DFT results

- Sr₂MnO₃ (Immm): DFT-r2SCAN volume of the conventional unit cell (12 atoms) 176.7 Å³
- Ta₂MoS₆ (P6₃/mcm): DFT-PBE volume of the conventional unit cell (18 atoms) 389.3 Å³
- Nb2Se3 (P21/m): DFT-r2SCAN volume of the conventional unit cell (10 atoms) 206.5 Å³, volume per atom 20.65 Å³
- Al₁₆Sb₁₅Te (I4̄3m): DFT-r2SCAN volume of the conventional unit cell 1887 Å³, number of atoms in the cell 64
- Hg5S4Se (I-4): PET-OMAD-S (machine-learned potential) volume of the conventional unit cell 519.7 Å³, number of formula units Z 2
- HgNiGe₂O₆ (C2/c): r²SCAN+U volume of the conventional unit cell (40 atoms) 489.6 Å³, volume per atom 12.24 Å³
- TlNbH₂Cl₈ (P1̄): r²SCAN+rVV10 volume of the conventional unit cell 285.8 Å³, number of formula units Z 1, volume per atom 23.82 Å³
- ZrSi₂Ge (I4/mmm): DFT (LDA) volume of the conventional unit cell (8 atoms) 128.8 Å³
- InSiO₃ (P3̄1m): DFT-r2SCAN volume of the conventional unit cell (10 atoms) 133.4 Å³
- Ta₂NbSi₃C₆ (P3m1): r²SCAN-L volume of the conventional unit cell (12 atoms) 147.7 Å³
- CaAlSi₂ (P3̄m1): DFT-r2SCAN volume of the conventional unit cell (8 atoms) 168.6 Å³
- Ti₂CSe₂ (P3̄m1): DFT-r2SCAN volume of the conventional unit cell (Z = 1) 85.65 Å³
- sodium selenate (Fd3̄m): DFT-r2SCAN volume of the conventional unit cell (56 atoms) 689.9 Å³
- SrMg₂ZnGa (I4mm): PET-OMAD-S (machine-learned potential) volume of the conventional unit cell 234.8 Å³, number of atoms in the cell 10
- Al₂AsBi (I4̄2d): LC-ωPBE volume of the conventional unit cell (Z = 4) 413.4 Å³
- KSr₂Si₂PN₆ (P2₁/c): DFT-r2SCAN volume of the conventional unit cell 668.2 Å³, number of atoms in the cell 48, volume per atom 13.92 Å³